## SrAuO<sub>2</sub> in C2/m, monoclinic
PBEsol results
long-wavelength index of refraction (isotropic average): 2.554

## TlAg14In6Ga7O28 in P-3
r2SCANh results
formation energy per atom: -1.23 eV per atom

## Ni<sub>7</sub>Ge in Fm-3m, cubic
PET-OMat-S (machine-learned potential) results
cell volume per atom: 11.1 A^3/atom

## Ta<sub>2</sub>FeCo in Amm2, orthorhombic
r2SCAN results
partial DOS of Ta 5d states at E<sub>F</sub> per eV and Ta atom: 0.56
partial DOS of Fe 3d states at E<sub>F</sub> per eV and Fe atom: 0.69
partial DOS of Co 3d states at E<sub>F</sub> per eV and Co atom: 0.51